First-principles data

* Zn3Ta3N [Fd-3m]: r2SCAN cell volume (112 atoms) 1548 Å³
* germanium carbide [R3m]: CHGNet 0.3.0 (machine-learned potential) cell volume (hexagonal axes, Z = 27) 659.2 Å³
* NbAsO4 [P21/c]: r²SCAN+rVV10 cell volume (Z = 4) 319.4 Å³
* marcasite FeTe2 [Pnnm]: rev-vdW-DF2 cell volume 126.4 Å³, number of atoms in the cell 6
* Mo2Nb2Ti3 [C2/m]: HSE06 cell volume (14 atoms) 232.5 Å³, volume per atom 16.61 Å³
* Ti2NbAu [P4/mmm]: TM cell volume (4 atoms) 67.13 Å³, volume per atom 16.78 Å³
* Ti5Cr [Cmmm]: PBEsol cell volume (12 atoms) 187.7 Å³
* iron dioxide [Ima2]: r2SCAN cell volume (12 atoms) 225.4 Å³